Calculations on ScPb2PO6 [P4/mmm] with GGA-PBEsol yield a unit cell volume of 118.9 Å³ and a number of formula units Z of 1. With GGA-PBEsol, we obtain for monoclinic Ag2SiTe3 [Cm] a unit cell volume (Z = 2) of 353.6 Å³. Calculations on Dy2Cu2Sn [Cmmm] with r²SCAN yield a cell volume (Z = 2) of 209.3 Å³. Calculations on rhombohedral CrSnSe2 [R-3m] with r²SCAN yield a cell volume V (hexagonal axes) of 285.7 Å³ and a number of formula units Z of 3. Calculations on trigonal RbMoSeO6 [P312] with MACE-MPA-0 (machine-learned potential) yield a unit cell volume (Z = 1) of 152.9 Å³. Calculations on tetragonal SrLa2Fe2O7 [I4mm] with r2SCAN+U yield a unit cell volume of 311.0 Å³, a number of formula units Z of 2 and a volume per atom of 12.96 Å³. With LDA, we obtain for tetragonal Cs2Ag2TiS4 [P42/mcm] a unit cell volume (Z = 2) of 458.8 Å³. Calculations on NaCON [R-3c] with PBE0 yield a cell volume (hexagonal axes) of 785.5 Å³ and a number of formula units Z of 18. With BEEF-vdW, we obtain for monoclinic InSnIBr2 [C2/m] a unit cell volume (20 atoms) of 833.2 Å³. With r²SCAN, we obtain for Hf3NbC2N2 [R-3m] a volume of the conventional unit cell (hexagonal axes, 24 atoms) of 280.4 Å³. Calculations on trigonal TaVCSe2 [P3m1] with r2SCAN+rVV10 yield a conventional cell volume (Z = 1) of 80.98 Å³. Calculations on trigonal K2Cu3Si4O8Te2 [P-3m1] with r²SCAN yield a volume of the conventional unit cell of 373.0 Å³, a number of atoms in the cell of 19 and a volume per atom of 19.63 Å³. With GGA-PBEsol, we obtain for cubic TiWTaAl [F-43m] a unit cell volume of 255.6 Å³ and a number of atoms in the cell of 16. Calculations on tetragonal Cs3KIn6 [I-4m2] with PET-OMat-S (machine-learned potential) yield a unit cell volume of 855.2 Å³ and a number of atoms in the cell of 20. Calculations on orthorhombic In5PSb4 [Cmmm] with CHGNet 0.3.0 (machine-learned potential) yield a unit cell volume (20 atoms) of 558.8 Å³. With r²SCAN, we obtain for cubic Ni3CoO4 [Pm-3m] a cell volume of 73.12 Å³ and a number of atoms in the cell of 8. With r2SCAN+rVV10, we obtain for monoclinic N2S3O [Cc] a volume of the unit cell (Z = 4) of 434.2 Å³. Calculations on trigonal AuSbTe [P3m1] with r2SCAN+rVV10 yield a unit cell volume (Z = 1) of 75.72 Å³ and a volume per atom of 25.24 Å³. Calculations on fcc nickel with revPBE yield a unit cell volume (4 atoms) of 44.40 Å³. With RPBE, we obtain for KCaF3 [Pm-3m] a cell volume V of 92.95 Å³, a number of formula units Z of 1 and a volume per atom of 18.59 Å³. Calculations on orthorhombic Pb4SSe3 [Cmmm] with LDA yield a cell volume (16 atoms) of 427.5 Å³. With r²SCAN, we obtain for hexagonal LiCr2Be3 [P63/mmc] a cell volume V of 126.0 Å³, a number of formula units Z of 2 and a volume per atom of 10.50 Å³. With LAK, we obtain for infinite-layer LaNiO2 a conventional cell volume (Z = 1) of 54.88 Å³. With r2SCAN+rVV10, we obtain for monoclinic TlAlThS4 [P21/m] a unit cell volume (14 atoms) of 354.6 Å³. With r²SCAN, we obtain for tetragonal CsCd4P3 [P4/mmm] a unit cell volume of 211.2 Å³ and a number of formula units Z of 1. Calculations on tetragonal SnSiC2 [P-4m2] with SevenNet-0 (machine-learned potential) yield a volume of the unit cell of 52.84 Å³ and a number of formula units Z of 1. With HISS, we obtain for monoclinic Pb3S2I2 [C2/m] a unit cell volume (14 atoms) of 498.3 Å³. With GGA-PBEsol, we obtain for monoclinic CdZn3S3Te [Cm] a conventional cell volume of 363.2 Å³, a number of formula units Z of 2 and a volume per atom of 22.70 Å³. Calculations on rhombohedral Ga2SeS [R3m] with PET-OMat-S+D3(BJ) (machine-learned potential) yield a unit cell volume (hexagonal axes) of 276.0 Å³, a number of formula units Z of 3 and a volume per atom of 23.00 Å³. With r2SCAN+U, we obtain for monoclinic CoMnF4 [C2/m] a unit cell volume (24 atoms) of 293.0 Å³. Calculations on rhombohedral HfTaB2N [R3m] with r²SCAN yield a unit cell volume (hexagonal axes) of 151.8 Å³, a number of formula units Z of 3 and a volume per atom of 10.12 Å³. Calculations on Sc4RuAg2Ga [R-3m] with r²SCAN yield a volume of the unit cell (hexagonal axes, Z = 3) of 449.4 Å³.